Calculated properties

Within DFT (r2SCAN), In3GaAsSb3 (Amm2) is found to have a volume of the conventional unit cell of 510.3 Å³, a number of atoms in the cell of 16 and a volume per atom of 31.89 Å³.

Within DFT (r2SCAN), Ti6InSn intermetallic (Amm2) is found to have a unit cell volume of 289.9 Å³, a number of atoms in the cell of 16 and a volume per atom of 18.12 Å³.

indium aluminum antimonide (InAlSb2) (Cm) was studied in DFT-PBEsol, where its cell volume (8 atoms) equals 198.7 Å³ and its volume per atom equals 24.83 Å³.

zinc blende SiGe was studied in DFT (LDA), where its conventional cell volume (8 atoms) equals 167.5 Å³.

Li7SbO6 (R3) was studied in DFT (r2SCAN), where its cell volume V (hexagonal axes) equals 383.5 Å³ and its number of atoms in the cell equals 42.

Within DFT (r2SCAN), tantalum rhodium germanide (TaRh3Ge3) (Pm) is found to have a conventional cell volume of 1086 Å³ and a number of atoms in the cell of 70.

La2FeCuGe2 (P-6m2) was studied in PET-OMat-S (machine-learned potential), where its volume of the conventional unit cell (6 atoms) equals 132.8 Å³ and its volume per atom equals 22.13 Å³.

Within DFT (r2SCAN), CaPt4In6 intermetallic (P-6m2) is found to have a unit cell volume (11 atoms) of 229.0 Å³.

strontium niobium titanium oxide (Sr2NbTiO6) (P4/mmm) was studied in PET-OMAD-S (machine-learned potential), where its unit-cell volume equals 124.2 Å³ and its number of atoms in the cell equals 10.

GdRu2 (P63/mmc) was studied in DFT-PBE, where its unit-cell volume equals 217.0 Å³, its number of atoms in the cell equals 12 and its volume per atom equals 18.08 Å³.

Within RPBE, CdMoTeO6 (P-421m) (remark: it relaxed far from the starting structure) is found to have a unit cell volume (Z = 2) of 312.1 Å³.

Within PET-OMATPES (a learned potential that was trained on r²SCAN), at its own relaxed structure and not DFT's, CsCl-type cesium iodide is found to have a conventional cell volume (2 atoms) of 97.12 Å³.

Within SevenNet-0 (machine-learned potential), Zn3HgS2Se2 (R3m) is found to have a unit cell volume (hexagonal axes) of 565.0 Å³ and a number of formula units Z of 3.

InGa5As6 (Pmm2) was studied in DFT-PBEsol, where its volume of the unit cell (12 atoms) equals 282.1 Å³ and its volume per atom equals 23.51 Å³.

Within optPBE-vdW, Sn2S3 (C2/m) is found to have a unit cell volume (Z = 2) of 243.6 Å³.

Within MACE-MPA-0 (machine-learned potential), Ba3CaZn2N4 (Amm2) is found to have a unit cell volume (20 atoms) of 431.5 Å³ and a volume per atom of 21.58 Å³.

MgO (P63mc) was studied in DFT-PBE, where its unit cell volume (12 atoms) equals 147.0 Å³ and its volume per atom equals 12.25 Å³.

Within PBE+U, RbNiSiO4 (Pna21) is found to have a unit cell volume (28 atoms) of 456.4 Å³.

Within B3LYP, cadmium zinc oxide (CdZn2O3) (Cc) is found to have a unit cell volume (24 atoms) of 326.6 Å³ and a volume per atom of 13.61 Å³.

Within AM05, Ca2LaNbO6 (C2/m) is found to have a volume of the unit cell of 282.5 Å³, a number of atoms in the cell of 20 and a volume per atom of 14.13 Å³.

AuTa2S6 (C2/m) was studied in r²SCAN+rVV10, where its volume of the conventional unit cell equals 357.8 Å³, its number of formula units Z equals 2 and its volume per atom equals 19.88 Å³.

Ca2Ru2O7 (Fd-3m) was studied in DFT (r2SCAN), where its unit cell volume equals 1060 Å³ and its number of atoms in the cell equals 88.

AgNCO (P21/m) was studied in rev-vdW-DF2 (remark: doubtful: it relaxed to a cell whose proportions differ from the given one's by over 8%), where its cell volume equals 123.3 Å³, its number of atoms in the cell equals 8 and its volume per atom equals 15.41 Å³.

nickel oxide (Fm-3m) was studied in r²SCAN+rVV10 (remark: not the ground state), where its cell volume V equals 72.80 Å³ and its number of formula units Z equals 4.

tungsten trisulfide (P6/mmm) was studied in PET-MAD-S 1.6 (machine-learned potential), where its unit cell volume (Z = 3) equals 325.1 Å³ and its volume per atom equals 27.09 Å³.

hafnium zirconium silicide (Hf3ZrSi2) (Cmmm) was studied in DFT (r2SCAN), where its volume of the conventional unit cell (24 atoms) equals 449.8 Å³.

ThO(CN2) (C2/m) was studied in DFT (r2SCAN), where its volume of the unit cell (Z = 4) equals 299.2 Å³ and its volume per atom equals 14.96 Å³.

KGaGeS4 (I-4) was studied in hybrid DFT (HSE06), where its unit-cell volume (14 atoms) equals 368.9 Å³.

Within DFT (LDA), sodium thallium iodide (Na3TlI4) (Cmmm) is found to have a unit cell volume of 527.7 Å³ and a number of formula units Z of 2.

Within r²SCAN+rVV10, francium manganese sulfide (Fr2Mn3S4) (Ibam) is found to have a unit-cell volume of 958.0 Å³ and a number of formula units Z of 4.

titanium chromium silicide (Ti2CrSi6) (C222) was studied in PET-OMat-S (machine-learned potential), where its conventional cell volume (18 atoms) equals 240.2 Å³.

Hf2TeO6 (P-1) was studied in r²SCAN+rVV10, where its volume of the unit cell equals 442.4 Å³ and its number of atoms in the cell equals 36.